r2SCAN run on NaBeSb in P63/mmc finished: conventional cell volume (6 atoms) = 138.7 Å³
r2SCAN+rVV10 run on BrCaCl in Pnma finished: cell volume V (Z = 4) = 289.0 Å³
r2SCAN run on NpO8RbV2 in C2/m finished: unit cell volume (24 atoms) = 447.4 Å³
HSEsol+SOC run on ordered Zn0.5Cd0.5S0.25Te0.75 in C2 finished: volume of the unit cell (16 atoms) = 452.3 Å³
r2SCAN+D3(BJ)-ATM run on ilmenite-type O3SnZn finished: unit cell volume (hexagonal axes, Z = 6) = 339.7 Å³
r2SCAN run on BiLiTe2 in R-3m finished: unit cell volume (hexagonal axes) = 357.5 Å³, number of atoms in the cell = 12
r2SCAN run on manganosite (MnO) finished: conventional cell volume (Z = 4) = 86.16 Å³
PBEsol run on pyrite-type O2Sn in Pa-3 finished: unit cell volume = 134.0 Å³, number of atoms in the cell = 12
r2SCAN+D4 run on C3H3S2I in Cmcm finished: unit-cell volume = 666.0 Å³, number of formula units Z = 4
r2SCAN run on CoLuO6Te in P312 finished: unit cell volume = 103.4 Å³, number of atoms in the cell = 9
PBEsol run on AlRh in P4mm finished: volume of the conventional unit cell (Z = 4) = 108.5 Å³
PBEsol run on B4N5Sc in I-4m2 finished: volume of the unit cell (20 atoms) = 142.5 Å³
PBEsol run on Ge3N4 in I-43d finished: unit-cell volume = 319.7 Å³, number of formula units Z = 4
r2SCAN run on InGa5N4 in R3m finished: volume of the unit cell (hexagonal axes) = 405.9 Å³, number of formula units Z = 3
r2SCAN+rVV10 run on Y5SnTe5 in C2/m finished: unit-cell volume (22 atoms) = 695.0 Å³
r2SCAN run on Al4BN4P in R3m finished: volume of the conventional unit cell (hexagonal axes, Z = 3) = 324.8 Å³, volume per atom = 10.83 Å³